First-principles data

[r2SCAN+U] NiMn2SnO6 (P1): computed energy band gap = 0.43 eV
[DFT-PBEsol] Ti2Ge (I4/mcm): enthalpy of formation = -0.62 eV atom⁻¹
[DFT-r2SCAN] RbK2IrH6 (Fm-3m) (remark: has imaginary modes): lowest phonon frequency ω_min (imaginary shown as negative) = -137 cm-1, highest phonon frequency ω_max = 2145 cm-1
[r2SCAN+rVV10 shifted to the HSE06 gap] C₅H₅CuIN₃O (C2/c, No. 15): computed onset energy in excess of the band gap Eg = 0.11 eV, optical absorption coefficient for vertical transitions at a wavelength of 589 nm = 2.8 per μm, photovoltaic efficiency limit of a 0.5 μm film from direct optical transitions = 25.8 %
[DFT-PBEsol] Cd4 Mn1 Se4 Te1 (I-4, No. 82): isotropic shear modulus μ (Hill approximation) = 14.56 GPa, Young's modulus (Voigt–Reuss–Hill average) = 39.83 GPa, C11 = 66.44 GPa, C12 = 40.08 GPa, C13 = 44.32 GPa, C33 = 61.12 GPa
[HSE06, on the structure from r2SCAN+U] Ca1 Fe1 La1 O6 Sb1 (P2₁, No. 4): high-frequency dielectric constant ε∞ = 4.02
[DFT-HSE06] Cu2 F8 Mg1 (I422, No. 97): computed energy band gap = 3.53 eV
[r2SCAN with HSE06 band edges] TiFeIrAl (F-43m), interstitial H: (+/0) defect level above the top of the valence band = 1.62 eV, (+/0) defect level below the bottom of the conduction band = 0.00 eV
[r2SCAN shifted to the HSE06 gap] Br3 O10 Pr5 Te2 (C2/m, No. 12): zero-frequency electronic refractive index = 2.00, high-frequency dielectric constant ε∞ = 4.00, refractive index n (λ = 589 nm) = 2.05, birefringence in the long-wavelength limit = 0.088, birefringence value (Δn) at λ = 589 nm = 0.097, Abbe number (νd) = 29
[r2SCAN+U] Zn2CrTa2O8 (P-1): ⟨q_Bader⟩(Zn) = 1.36 e, ⟨q_Bader⟩(Cr) = 1.58 e, ⟨q_Bader⟩(Ta) = 2.98 e, ⟨q_Bader⟩(O) = -1.28 e
[DFT-r2SCAN] Cs1 K2 O6 (P6/mmm, No. 191): energy above the ground-state hull = 49 meV per atom, cohesive energy Ec = 3.06 eV atom⁻¹, D_calc = 2.97 g/cc
[DFT-r2SCAN] Cd2 O8 Pd2 Pt1 (C2/m, No. 12), on the lattice of Pd2PtZn2O8: optical transition energy (median) = 4.618 eV
[r2SCAN with HSE06 band edges] Cu2HgSnSeS3 (Cm), Sn vacancy (remark: further charges may be stable): number of unpaired electrons in the +1 charge state = 1, number of unpaired electrons in the -2 charge state = 0.00
[DFT-r2SCAN] Fe5 Pt4 Rh1 (Pmmm, No. 47): ⟨q_Bader⟩(Fe) = 0.79 e, ⟨q_Bader⟩(Rh) = -0.57 e, ⟨q_Bader⟩(Pt) = -0.85 e
[DFT-HSE06] CaIrGaSn (Cmc21), (110) surface, 11.8 Å film: electron work function = 4.45 eV
[DFT-PBEsol] Mn4 Sm2 Sn4 Y1 (Immm, No. 71): magnetic moment per atom = 2.27 μ_B/atom
[DFT-r2SCAN] Ce3 Cl1 Ga4 (I4/mcm, No. 140): mean Bader atomic volume of cerium = 22.5 Å³, mean Bader atomic volume of gallium = 23.5 Å³, mean Bader atomic volume of chlorine = 22.6 Å³
[DFT-HSE06] Rh2 Sb4 Sr3 (C2/m, No. 12): computed energy band gap = 0.00 eV
[HSE06+D3] As1 B31 N32 (Imm2, No. 44): computed energy band gap = 1.46 eV
[DFT-r2SCAN] Fe1 O48 Pb16 Zr15 (P1, No. 1) (remark: the magnetic order is undecided): largest site-resolved magnetic moment = 3.05 μ_B, μ_0M_s = 0.04 T, energy of the lowest non-ferromagnetic order relative to the ferromagnetic state = 0.0 meV per magnetic atom
[DFT-r2SCAN] SrSc4Mg5 (P4/mmm): V/N = 25.6 Å³/atom
[r2SCAN+U] pyrochlore Ce₂Zr₂O₇: effective mass of electrons = 8.30 mₑ
[r2SCAN+rVV10] hexagonal K₃As (10-10)/trigonal SrMg₂As₂ (0001) interface: work of interfacial separation = 0.49 J/m^2, shortest film–substrate distance = 2.56 angstrom, interfacial dipole energy = -1.14 eV
[r2SCAN+rVV10 with HSE06 band edges] ordered Ga₀.₂Al₀.₈Sb (Imm2, No. 44), Sb interstitial, in the growth that favours it most: defect formation energy of the +1 charge state for EF at the valence band edge = 2.67 eV, defect formation energy of the 0 charge state for EF at the valence band edge = 3.28 eV, defect formation energy of the -1 charge state for EF at the valence band edge = 4.08 eV
[DFT-HSE06] ordered ReSe₀.₅S₁.₅ (P-1, No. 2): computed energy band gap = 1.64 eV
[r2SCAN+rVV10] B2 YAg (100)/orthorhombic ScAlN₂ (010) [wurtzite (10-10)] interface: shortest film–substrate distance = 2.31 angstrom, interfacial dipole energy = 1.60 eV
[r2SCAN with spin–orbit coupling] C2H5LiS (P21/c), holes: Seebeck coefficient α for a doping density of 1e+18/cm³ at 300 K = 753 μV K⁻¹, Seebeck coefficient α for a doping density of 1e+19/cm³ at 300 K = 554 μV K⁻¹, Seebeck coefficient α for a doping density of 1e+20/cm³ at 300 K = 356 μV K⁻¹, Seebeck coefficient α for a doping density of 1e+21/cm³ at 300 K = 158 μV K⁻¹
[r2SCAN+rVV10 with HSE06 band edges] InSiSe3 (C2/m), Cl on Se's site, site 4i at 0.31 0 0.39, in the growth that favours it most: formation energy with the Fermi level at midgap = 0.55 eV
[r2SCAN+rVV10 and r2SCAN] alpha-PtO₂ (P6₃mc, No. 186) (remark: signs depend on the cell's orientation): piezo constant e15 = 0.11 C/m2, piezo constant e31 = 0.03 C/m2, piezo constant e33 = -0.04 C/m2
[DFT (LDA)] Ta3 W2 (R-3m, No. 166): V/N = 16.3 Å³/atom
[r2SCAN+rVV10] B1 KI (110)/hexagonal SrCuAs (10-12) interface, lattice match 2: work of interfacial separation = 0.468 J/m^2, shortest film–substrate distance = 2.78 angstrom, interfacial dipole energy = -1.00 eV
[r2SCAN+rVV10 with HSE06 band edges] MgCdTe2 (Cm), F on Te's site, site 2a at 0.07 0 0.69: (+/-) defect level above the top of the valence band = 1.55 eV, (+/-) defect level below the bottom of the conduction band = 0.84 eV